DFT results

Calculations on rock-salt ThGe (100) deposited on monoclinic Ga$_{2}$S$_{3}$ (010) with r2SCAN+rVV10 with HSE06 band edges (remark: this method failed a lab check: a barrier's change between two metals on one substrate) yield a Φ$_{Bn}$ of 1.16 eV and a Φ$_{Bp}$ of 1.82 eV.
With r2SCAN meta-GGA, we obtain for CaP$_{2}$N$_{4}$ (space group #9) (remark: signs depend on the cell's orientation) an electronic contribution to the Pockels coefficient r$_{51}$ of 1.05 pm/V, an electronic contribution to the Pockels coefficient r$_{13}$ of 1.05 pm/V, an electronic contribution to the Pockels coefficient r$_{33}$ of -0.59 pm/V, an electronic contribution to the Pockels coefficient r$_{21}$ of 0.71 pm/V, an electronic contribution to the Pockels coefficient r$_{62}$ of 0.69 pm/V and an electronic contribution to the Pockels coefficient r$_{23}$ of -0.36 pm/V.